Simulation summary

Calculations on Ga₃Ni₂Mg₂ (C2/m) with SevenNet-l3i5 (machine-learned potential) yield a conventional cell volume (Z = 2) of 217.3 Å³.
With DFT-PBEsol, we obtain for Cs2PtF4Br2 (I4/mmm) a volume of the conventional unit cell (Z = 2) of 423.8 Å³.
Calculations on AlGa₃In₂N₆ (Cm) with GFN1-xTB (tight binding) yield a unit cell volume (24 atoms) of 338.4 Å³.
With DFT-r2SCAN, we obtain for PbLi₃F₇ (Cm) a conventional cell volume of 250.8 Å³, a number of atoms in the cell of 22 and a volume per atom of 11.40 Å³.